formula	space group	theory	result
ZrTiZn4	F-43m	DFT (r2SCAN)	site moments (Zr) 0.49 μB; site moments (Ti) 1.36 μB
NpRbCsCl6	P-31c	r2SCAN+U	site moments (Np) 2.88 μB
NiCa2IO6	P21/c	r2SCAN+U	site moments (Ni) 1.60 μB; site moments (I) -0.08 μB
ZnRh9Co2	P4/mmm	DFT (r2SCAN)	site moments (Co) 2.28 μB